First-principles data

Within r²SCAN, Na4Al3Ge3O12Br sodalite is found to have a mass per unit volume of 2.93 g/cm³, an energy relative to competing phases of -15 meV/atom and an E_coh of 5.10 eV atom⁻¹. tetragonal RaPb4WO8 [I-4] was studied in r²SCAN, where its mass per unit volume equals 7.81 g/cm³, its energy relative to competing phases equals 51 meV/atom and its E_coh equals 4.97 eV atom⁻¹. cubic MnOs [Pm-3m] was studied in r²SCAN, where its mass per unit volume equals 15.13 g/cm³, its energy relative to competing phases equals -6 meV/atom, its E_coh equals 5.73 eV atom⁻¹ and its total DOS at the Fermi energy equals 0.44 per eV per atom. Within r²SCAN+U, murdochite-type Mg6MnO8 is found to have a mass per unit volume of 3.73 g/cm³ and an energy relative to competing phases of -13 meV/atom. hexagonal SnTe [P63/mmc] was studied in r²SCAN+rVV10, where its mass per unit volume equals 6.35 g/cm³, its energy relative to competing phases equals 68 meV/atom, its E_coh equals 3.20 eV atom⁻¹ and its total DOS at the Fermi energy equals 0.15 per eV per atom. Experimentally, SnTe (Fm-3m) has a cohesive energy of 568 kJ/mol (heats of formation). Experimentally, SnTe (cubic, Fm-3m) has a density of 6.45 g/cm³. Within r²SCAN, rhombohedral La8Pt7 [R-3] (spin-unpolarized) is found to have a mass per unit volume of 9.97 g/cm³, an E_coh of 5.90 eV atom⁻¹ and a total DOS at the Fermi energy of 0.653 per eV per atom. Within r²SCAN, trigonal Li2HfN2 [P-3m1] is found to have a mass per unit volume of 7.41 g/cm³, an energy relative to competing phases of -111 meV/atom and an E_coh of 5.18 eV atom⁻¹. rhombohedral BaNiF6 [R-3m] was studied in r²SCAN+U, where its mass per unit volume equals 4.78 g/cm³ and its energy relative to competing phases equals -99 meV/atom. Within r²SCAN+rVV10, Rb2P2S6 [Immm] is found to have a mass per unit volume of 2.65 g/cm³, an energy relative to competing phases of -62 meV/atom and an E_coh of 3.54 eV atom⁻¹. Within r²SCAN, tetragonal NaAuCO3 [I4/mcm] is found to have a mass per unit volume of 2.82 g/cm³ and an E_coh of 4.70 eV atom⁻¹. rhombohedral Na2(N3)(OCN) [R3m] was studied in r²SCAN, where its mass per unit volume equals 1.91 g/cm³, its energy relative to competing phases equals 134 meV/atom and its E_coh equals 4.55 eV atom⁻¹. Within r²SCAN+rVV10, RbAlS2 [I-42d] is found to have a mass per unit volume of 2.83 g/cm³, an energy relative to competing phases of 68 meV/atom and an E_coh of 4.15 eV atom⁻¹. Within r²SCAN+rVV10, tetragonal Tl2TeCl4 [P4/mmm] is found to have a mass per unit volume of 5.10 g/cm³, an energy relative to competing phases of 76 meV/atom and an E_coh of 2.72 eV atom⁻¹. Within r²SCAN+U, K2Li3Mn3O8 [C2] is found to have a mass per unit volume of 2.78 g/cm³. orthorhombic RbNb2O4 [Cmm2] was studied in r²SCAN, where its mass per unit volume equals 5.22 g/cm³, its energy relative to competing phases equals 15 meV/atom, its E_coh equals 6.14 eV atom⁻¹ and its total DOS at the Fermi energy equals 0.34 per eV per atom. Within r²SCAN, villiaumite (NaF) is found to have a mass per unit volume of 2.88 g/cm³, an energy relative to competing phases of -637 meV/atom and an E_coh of 3.93 eV atom⁻¹. Experimentally, it has a density of 2.79 g/cm³ (cubic, single crystal, 298 K) and a cohesive energy of 182 kcal/mol. Within r²SCAN, orthorhombic Ba2Os2Ir2B [Imm2] is found to have a mass per unit volume of 12.08 g/cm³, an E_coh of 5.71 eV atom⁻¹ and a total DOS at the Fermi energy of 0.51 per eV per atom. cubic SrPd3 [Pm-3m] was studied in r²SCAN, where its mass per unit volume equals 9.08 g/cm³, its energy relative to competing phases equals 169 meV/atom, its E_coh equals 3.89 eV atom⁻¹ and its total DOS at the Fermi energy equals 0.66 per eV per atom. LaGa2 [P6/mmm] was studied in PBE, where its mass per unit volume equals 6.38 g/cm³, its energy relative to competing phases equals -67 meV/atom, its E_coh equals 3.86 eV atom⁻¹ and its total DOS at the Fermi energy equals 0.53 per eV per atom. cubic CaSiO3 perovskite was studied in PBE, where its mass per unit volume equals 4.11 g/cm³, its energy relative to competing phases equals 246 meV/atom and its E_coh equals 5.94 eV atom⁻¹. Experiment gives it a density of 4.23 g/cm³ (perovskite, 298 K). tetragonal Rh2PtIn [I4/mmm] was studied in r²SCAN, where its mass per unit volume equals 13.81 g/cm³, its energy relative to competing phases equals 71 meV/atom, its E_coh equals 5.00 eV atom⁻¹ and its total DOS at the Fermi energy equals 0.96 per eV per atom. Within r²SCAN+rVV10, TlAgCdSe2 [P3m1] is found to have a mass per unit volume of 7.29 g/cm³, an energy relative to competing phases of 34 meV/atom and an E_coh of 2.89 eV atom⁻¹. Within r²SCAN+rVV10, triclinic Tl5SmTe4 [P-1] is found to have a mass per unit volume of 8.37 g/cm³ and an energy relative to competing phases of 48 meV/atom. Within r²SCAN, tetragonal Ti5Nb7Cu2 [P4mm] is found to have a mass per unit volume of 7.22 g/cm³, an energy relative to competing phases of 65 meV/atom, an E_coh of 5.43 eV atom⁻¹ and a total DOS at the Fermi energy of 1.33 per eV per atom.